When RhNb₉S₂₀ [P-1, #2] is calculated with r2SCAN+rVV10, the unit cell volume (Z = 1) is 588.3 Å³. When Sr₅C₄S [Cm, #8] is calculated with r2SCAN+rVV10, the unit cell volume (Z = 2) is 553.6 Å³. When Cd₅SnS₅Se [Pm, #6] is calculated with PET-OMat-S (machine-learned potential), the cell volume V is 263.6 Å³ and the number of formula units Z is 1. We ran PBEsol on C2Si [Imm2] and found that its unit cell volume (12 atoms) is 105.3 Å³. When InN (indium(III) nitride) [Pa-3, #205] is calculated with CHGNet 0.3.0 (machine-learned potential), the volume of the conventional unit cell (16 atoms) is 241.8 Å³. We ran r2SCAN+rVV10 on Ba₇CaTi₈O₂₄ [R3m, #160] and found that its conventional cell volume (hexagonal axes) is 1519 Å³ and its number of formula units Z is 3. When Ta₂V₃Cu [R-3m, #166] is calculated with PBEsol, the cell volume V (hexagonal axes) is 256.8 Å³ and the number of formula units Z is 3. When KRb₃Sr₄Bi₄ [I4mm, #107] is calculated with HSE06, the cell volume is 1147 Å³ and the number of formula units Z is 2. We ran r2SCAN+U on YFe2O5 [P21/c] and found that its cell volume (Z = 4) is 359.7 Å³. We ran r2SCAN on LuU₂Zr₂C₅ [R-3m, #166] and found that its unit cell volume (hexagonal axes, Z = 3) is 435.3 Å³. We ran MS-PBEl on ZrAu2Al [Fm-3m] and found that its volume of the conventional unit cell (Z = 4) is 286.7 Å³. When beta-tin(II) selenide is calculated with optB86b-vdW, the unit cell volume (Z = 4) is 212.5 Å³.